Computed values

Q: What does DFT-r2SCAN give for TmTa3S6 (R32, no. 155)?
A: The volume of the conventional unit cell (hexagonal axes) is 587.7 Å³ and the number of formula units Z is 3.

Q: What does DFT (LDA) give for MgAg2SnSe4 (I-42m)?
A: The cell volume V (Z = 2) is 418.8 Å³.

Q: What does DFT-PBE give for Al3AsSb2 (P3m1, no. 156)?
A: The cell volume V is 334.0 Å³ and the number of atoms in the cell is 12.

Q: What does PET-OMAD-S+D3(BJ) (machine-learned potential) give for CaZn2PCl3 (Pm, no. 6)?
A: The unit cell volume is 159.6 Å³ and the number of atoms in the cell is 7.

Task: estimate the DFT-r2SCAN result for V2Ir (Fd-3m, no. 227).
Answer: conventional cell volume (Z = 8) 314.4 Å³

Task: estimate the DFT-PBEsol result for Rb3K2LiSb2 (R-3m, no. 166).
Answer: cell volume V (hexagonal axes) 926.6 Å³ and number of formula units Z 3

Task: estimate the MACE-MPA-0 (machine-learned potential) result for WVC2 (Pmm2).
Answer: unit cell volume (Z = 1) 39.35 Å³

Q: What does DFT-PBE give for ZrW2N3 (P-3m1, no. 164)?
A: The volume of the conventional unit cell (6 atoms) is 64.83 Å³.

Task: estimate the r2SCAN+rVV10 result for Tl3CrSe4 (I-43m).
Answer: unit-cell volume (Z = 2) 450.1 Å³

Task: estimate the vdW-DF-cx result for Fr2AsCl5 (I4mm, no. 107).
Answer: cell volume 558.6 Å³, number of formula units Z 2 and volume per atom 34.91 Å³

Q: What does DFT-r2SCAN give for LaMg2Pd2Ga2 (R-3m)?
A: The unit-cell volume (hexagonal axes) is 424.0 Å³ and the number of atoms in the cell is 21.

Q: What does DFT-PBE give for CsKHfF6 (P3m1, no. 156)?
A: The volume of the conventional unit cell is 173.1 Å³ and the number of formula units Z is 1.

Task: estimate the SevenNet-0 (machine-learned potential) result for LaTaO4 (P-4m2, no. 115).
Answer: cell volume 74.72 Å³, number of atoms in the cell 6 and volume per atom 12.45 Å³

Q: What does TPSS give for Ba2BeN2 (I4/mmm)?
A: The unit cell volume is 204.5 Å³ and the number of formula units Z is 2.

Q: What does DFT-r2SCAN give for Ce3PuO8 (Cmmm, no. 65)?
A: The unit-cell volume is 319.9 Å³ and the number of atoms in the cell is 24.

Task: estimate the DFT-r2SCAN result for La3Sb2Se3 (P4/nmm, no. 129).
Answer: cell volume (16 atoms) 459.0 Å³ and volume per atom 28.69 Å³

Q: What does MACE-MPA-0+D3(BJ) (machine-learned potential) give for InAlTe3 (P21/m, no. 11)?
A: The unit-cell volume is 324.5 Å³ and the number of formula units Z is 2.

Q: What does RPBE+D3 give for Cd2TeS (P-4m2, no. 115)?
A: The unit cell volume (4 atoms) is 120.1 Å³.

Q: What does DFT-r2SCAN give for RbTlO2 (R-3m, no. 166)?
A: The volume of the conventional unit cell (hexagonal axes, Z = 3) is 202.2 Å³.

Task: estimate the DFT-r2SCAN result for CsRhF4 (C2/c, no. 15).
Answer: cell volume V 392.4 Å³ and number of formula units Z 4

Task: estimate the DFT-r2SCAN result for LuMnNO (P4/mmm, no. 123) (remark: not the ground state).
Answer: cell volume (Z = 1) 48.77 Å³

Task: estimate the DFT-r2SCAN result for rock-salt AgCl (Fm-3m).
Answer: cell volume (Z = 4) 170.5 Å³

Task: estimate the AM05 result for NaBaF3 (Pm-3m).
Answer: cell volume V (5 atoms) 75.68 Å³ and volume per atom 15.14 Å³

Q: What does DFT-r2SCAN give for YPd5Au2 (Pbam, no. 55)?
A: The volume of the conventional unit cell is 267.0 Å³ and the number of atoms in the cell is 16.

Q: What does DFT-r2SCAN give for ZrSi2 (I4/mmm)?
A: The conventional cell volume (6 atoms) is 98.29 Å³ and the volume per atom is 16.38 Å³.

Task: estimate the DFT-r2SCAN result for Mg6WO8 (Cmmm, no. 65).
Answer: unit cell volume (Z = 4) 608.4 Å³ and volume per atom 10.14 Å³

Task: estimate the rev-vdW-DF2 result for Au2In (P63/mmc, no. 194).
Answer: unit cell volume 115.4 Å³ and number of atoms in the cell 6

Q: What does DFT-PBE give for MgCdZnS3 (P3m1, no. 156)?
A: The unit cell volume is 276.6 Å³ and the number of formula units Z is 2.

Task: estimate the DFT-PBEsol result for MgAl2Se4 (P-42m).
Answer: volume of the unit cell (Z = 1) 173.6 Å³

Task: estimate the rev-vdW-DF2 result for Mg2Ga2SeS4 (P-3m1, no. 164).
Answer: conventional cell volume 188.5 Å³ and number of atoms in the cell 9

Q: What does DFT-PBEsol give for AlNiP (P63/mmc, no. 194)?
A: The unit cell volume (6 atoms) is 80.85 Å³ and the volume per atom is 13.47 Å³.

Q: What does DFT-PBE give for Hf2Si3C5 (R3m, no. 160)?
A: The volume of the conventional unit cell (hexagonal axes) is 381.2 Å³, the number of atoms in the cell is 30 and the volume per atom is 12.71 Å³.